According to r²SCAN+rVV10 with HSE06 band edges, a Pd(111)/diamond-type C(110) stack has an electron barrier height of 3.94 eV. According to r²SCAN with HSE06 band edges, Na in contact with Ge(110) has an electron barrier height of 0.69 eV and a hole barrier height of -0.03 eV. According to r²SCAN with HSE06 band edges, NbIr in contact with 4H-SiC(0001) (remark: this method failed its lab check) has an electron barrier height of 1.22 eV and a hole barrier height of 1.91 eV. At the r²SCAN+rVV10 with HSE06 band edges level, a Pm-3m Ba3SnO(100)/Fm-3m NaCl(100) Schottky contact (remark: this method failed a lab check: a barrier's change between two metals on one substrate) shows an electron barrier height of 0.864 eV and a hole barrier height of 5.82 eV. At the r²SCAN with HSE06 band edges level, RhGe in contact with Si(110) shows an electron barrier height of 0.627 eV and a hole barrier height of 0.492 eV. According to r²SCAN+rVV10 with HSE06 band edges, a Fm-3m Au(111)/R-3 CrBr3(0001) Schottky contact (remark: this method failed a lab check: a barrier's change between two metals on one substrate) has an electron barrier height of 0.599 eV and a hole barrier height of 2.40 eV. According to r²SCAN with HSE06 band edges, Pd2Ga in contact with ZnSe(001) (remark: this method failed its lab check) has an electron barrier height of 1.31 eV and a hole barrier height of 0.98 eV. At the r²SCAN with HSE06 band edges level, ZrB12 in contact with CdSe(0001) (remark: this method failed its lab check) shows an electron barrier height of -0.34 eV and a hole barrier height of 1.75 eV. At the r²SCAN+rVV10 with HSE06 band edges level, a R-3m PdCoO2(01-12)/P21/c NdPO4(010) Schottky contact (remark: this method failed a lab check: a barrier's change between two metals on one substrate; 4f levels left out) shows an electron barrier height of 4.20 eV and a hole barrier height of 3.31 eV. According to r²SCAN+rVV10 with HSE06 band edges, a Pnma Pd3B(001)/F-43m InAs(110) Schottky contact (remark: this method failed a lab check: a barrier's change between two metals on one substrate) has an electron barrier height of -0.31 eV and a hole barrier height of 0.60 eV. At the r²SCAN+rVV10 with HSE06 band edges level, Ta2Se/monolayer MoSe2 (remark: this method failed a lab check: a barrier's change between two contacts, against spectra) shows an electron barrier height of 0.275 eV and a hole barrier height of 1.53 eV. At the r²SCAN+rVV10 with HSE06 band edges level, CuPd(110) on La2SiO5(−101) (X1 oxyorthosilicate structure) shows an electron barrier height of 3.13 eV. According to r²SCAN+rVV10 with HSE06 band edges, Ta(110) on HfO2(−111) (baddeleyite structure) has an electron barrier height of 1.75 eV. According to r²SCAN with HSE06 band edges, ScAu in contact with Ge(110) (remark: this method failed its lab check) has an electron barrier height of 0.42 eV and a hole barrier height of 0.23 eV. According to r²SCAN with HSE06 band edges, TiSi2 on β-Ga2O3(001) (remark: this method failed its lab check) has an electron barrier height of -0.02 eV and a hole barrier height of 4.20 eV. At the r²SCAN with HSE06 band edges level, PtGe2 in contact with GaAs(110) (remark: this method failed a lab check: a barrier's change between two contacts on one III–V crystal; this method failed a lab check: a barrier's change between two nitrides or other such compounds on Si or Ge) shows an electron barrier height of 1.05 eV and a hole barrier height of 0.18 eV. At the r²SCAN with hybrid band edges level, an amorphous La0.7Si0.3O1.2N0.3 gate dielectric on GaN (remark: a learned potential made the glass; this method failed a lab check: barrier for electrons) shows a conduction band offset (La0.7Si0.3O1.2N0.3 minus GaN) of 1.904 eV. At the r²SCAN+rVV10 with HSE06 band edges level, a P-6m2 MoC(10-10)/R-3m CaCN2(01-12) Schottky contact (remark: this method failed a lab check: a barrier's change between two metals on one substrate) shows an electron barrier height of 2.59 eV and a hole barrier height of 2.27 eV. At the r²SCAN+rVV10 with HSE06 band edges level, a Rh(111)/β-silicon nitride-type Si3N4(10−10) stack shows an electron barrier height of 3.76 eV. According to r²SCAN with HSE06 band edges, TiNi on SiGe(110) (remark: this method failed its lab check) has an electron barrier height of 0.58 eV and a hole barrier height of 0.46 eV. At the r²SCAN with HSE06 band edges level, Ga in contact with CdSe(10-10) (remark: this method failed a lab check: a barrier's change between two contacts on one III–V crystal; this method failed a lab check: a barrier's change between two nitrides or other such compounds on Si or Ge) shows an electron barrier height of -0.175 eV and a hole barrier height of 1.59 eV. At the r²SCAN with HSE06 band edges level, Rh2P on H-terminated diamond(111) (remark: this method failed its lab check) shows an electron barrier height of 4.82 eV and a hole barrier height of 0.48 eV. According to r²SCAN+rVV10 with HSE06 band edges, P-3m1 Sb2Te(0001) on Ibam SiS2(100) (remark: this method failed a lab check: a barrier's change between two metals on one substrate) has an electron barrier height of 0.95 eV and a hole barrier height of 2.92 eV. According to r²SCAN+rVV10 with HSE06 band edges, Fd-3m ScNi2(100) on R-3m ScAlCO(01-12) (remark: this method failed a lab check: a barrier's change between two metals on one substrate) has an electron barrier height of 0.50 eV and a hole barrier height of 0.67 eV.